According to r2SCAN, 2H-zinc(II) selenide has a dimensionless Fröhlich hole–LO-phonon coupling strength of 0.90 and an electron Fröhlich coupling constant of 0.38.
At the r2SCAN level, Ta4AlC2 (Cmcm) shows an average interband contribution to Im(ε) in the 800–2500 nm range of 35.
According to r2SCAN with HSE06 band edges, S vacancy in GaPSeS3 (P1) (site 1a at 0.36 0.86 0.26, in the growth that favours it most) (remark: further charges may be stable) has a formation energy (E_F = E_g/2) of 1.34 eV.
At the r2SCAN level, SrLaIrO6 (P-31c) shows a ρ of 6.11 g/cc.
At the PBEsol level, Sr2MgZnP2F2 (P2_1/m) (2 + 2 superlattice) shows a heat of formation of -2.0 eV atom⁻¹.
According to r2SCAN+rVV10, KGaSb4 (Pnma) has a main component V_zz of the EFG tensor at K of 0.32 ×10²¹ V/m², a quadrupole asymmetry parameter for potassium of 0.82, an unsigned quadrupole coupling constant (QCC) of K of 0.474 MHz, a frequency of the uppermost K NQR line of 0.262 MHz, a main component V_zz of the EFG tensor at Ga of 0.73 ×10²¹ V/m² and a quadrupole asymmetry parameter for gallium of 0.19.
At the r2SCAN level, BaGa2GeS6 (BGGS) (P1) (at 300 K) shows a wavenumber below which vibrational modes carry 50% of the heat current of 33 cm-1 and a wavenumber below which vibrational modes carry 90% of the heat current of 147 cm-1.
At the HSE06 level, NaBe4Sb3 (R-3m) (remark: doubtful: it includes the strain energy of another functional's geometry) shows a heat of formation of 0.1 eV atom⁻¹.
At the r2SCAN+rVV10 with HSE06 band edges level, vacancy-ordered double perovskite Cs2ZrCl6(111) on top of hexagonal CaAgP(10-10) shows a VBM of Cs2ZrCl6 relative to CaAgP of -4.59 eV and a CBM of Cs2ZrCl6 relative to CaAgP of 0.193 eV.
According to r2SCAN+rVV10 shifted to the HSE06 gap, C10H16Br4Se (C2/c) has a refractive index n (λ → ∞) of 1.88, an electronic dielectric constant of 3.55, a refractive index at 589 nm of 1.95, a birefringence Δn at long wavelengths of 0.336, a birefringence at 589 nm of 0.438 and an Abbe number (ν_d) of 17.
According to r2SCAN, Cu2ZnIn2S5 (Cm) has a wavenumber of the most intense infrared band of 234 cm-1, an intensity of the strongest IR band of 435 km/mol, an infrared intensity sum of 2492 km/mol and a frequency of the highest polar LO mode of 351 cm-1.
According to r2SCAN+rVV10, a B2 HoHg(110)/cubic PbS(110) stack (remark: this method failed a lab check: work of separation) has a work of separation per unit area of 1.54 J/m².
According to vdW-DF-cx, MgAg4As2 (R-3m) has a mean density of states in a window of roughly ±0.2 eV centred on E_F of 0.133 states/eV per atom.
According to DD-RSH-CAM, As incorporated on the W sublattice in 2H-tungsten(IV) selenide (remark: further charges may be stable) has an acceptor ionization energy (0/-) of 0.58 eV and an E_CBM - E(0/-) of 0.94 eV.
According to r2SCAN, ScNi6As4 (P-6m2) has a distance between the nearest nickel and arsenic atoms of 2.28 Å and a distance between the nearest scandium and arsenic atoms of 2.83 Å.
According to r2SCAN+rVV10, a (01-18) slab of Dy2Mg2NiCuBi4 (R3m) (no spin) has a γ_surf of 0.9 J/m².
At the r2SCAN with spin–orbit coupling level, CsOCN (caesium cyanate) (Ima2) shows a spin-orbit-induced spin splitting in the valence band of 0.00 meV and an energy separation of the spin-split conduction bands of 0.00 meV.
At the PBEsol level, RbKAuP (P2_1/m) shows a v_t (polycrystal) of 1.414 km s⁻¹ and a Debye temperature derived from elastic moduli of 153.7 K.
At the HSE06 with spin–orbit coupling level, AlSb/Al0.75Ga0.25Sb on GaSb(001) shows a CBM of Al0.75Ga0.25Sb relative to AlSb of 0.011 eV, a VBM of AlSb relative to Al0.75Ga0.25Sb of -0.116 eV, a calculated band gap of AlSb of 1.456 eV and a calculated band gap of Al0.75Ga0.25Sb of 1.350 eV.
At the r2SCAN level, SrLa2Au3 (P4/mmm) shows a N(E_F) with SOC of 0.71 per eV per atom.
According to r2SCAN, the 193Ir Mössbauer resonance in Ti4Ir5Al (P4/mmm) has an average isomer shift relative to Ir metal of 1.04 mm/s.
At the r2SCAN level, a (1 0 4) slab of SrRhGe3 (P4/nmm) shows a γ_surf of 0.6 J/m².
According to r2SCAN+rVV10, C11H8CdClN3S (P-1) has a stiffness matrix element C24 of 2.0 GPa, a stiffness matrix element C25 of 2.0 GPa, a stiffness matrix element C26 of 3.3 GPa, a stiffness matrix element C34 of -3.1 GPa, a stiffness matrix element C35 of -1.4 GPa and a stiffness matrix element C36 of 1.7 GPa.
According to r2SCAN, LaLuO3 (lanthanum lutetium oxide) (R-3) (at 600 K) has a median phonon MFP for thermal transport of 28 nm, a v_median of heat-carrying phonons of 2.4 km s⁻¹ and a κ-weighted median phonon relaxation time of 9.5 ps.
According to r2SCAN, a (1 0 0) slab of rutile germanium oxide has a γ_surf of 1.2 J/m².
According to r2SCAN, a (1 3 1) slab of GaSbO4 (gallium antimonate) (Cmmm) (O termination above O and GaSb) has an occupied surface-state level above the bulk VBM of 0.10 eV and a mean in-plane tensile surface stress of 1.2 N/m.
At the r2SCAN with HSE06 band edges level, Ce incorporated on the Ga sublattice in monoclinic digallium triselenide (site 4a at 0.03 0.25 0.5, in the growth that favours it most) shows a formation energy (E_F = E_g/2) of 1.86 eV.
According to r2SCAN, SrFe2S4 (I422) has a heat of formation of -1.1 eV atom⁻¹.
At the r2SCAN level, CaFeNiSi2 (I-4m2) shows a bulk modulus B_0 of 97 GPa.
According to MS-PBEl, Mg2PtAg (Pmmm) has a mean density of states in a window of roughly ±0.2 eV centred on E_F of 0.288 states/eV per atom and an average band velocity magnitude at E_F of 9.444 10⁵ m/s.
At the PET-OMat-S+D3(BJ) (machine-learned potential) level, RbVBr6 (F-43m) (+4.5% uniaxial strain along [001]) shows a volume per atom of 34 Å³/atom.
According to r2SCAN, Sc8N5 (R-3m) has a mean Sc on-site force constant of 187 N/m and a mean N on-site force constant of 179 N/m.